Calculated properties

r²SCAN+rVV10 run on Bi2 Ca2 Zn1 [Cmc2_1] finished: shear modulus = 22.0 GPa, Young's modulus = 55.0 GPa, Poisson ratio = 0.25, density = 6.42 g/cm³, hydrostatic bulk modulus = 32.5 GPa, universal anisotropy index = 1.4
LAK run on Cu1 Sc1 Sn1 [P6_3mc] finished: density of states within about 0.2 eV of the Fermi level = 0.165 states/eV per atom
DFT-PBEsol run on Cs1 Rb7 Te4 [Pm] finished: mean electronic relative permittivity = 4.134, long-wavelength refractive index (mean over directions) = 2.033
r²SCAN+rVV10 run on As1 Br6 Cd1 Cs1 [P312] finished: volume = 38 Å³ per atom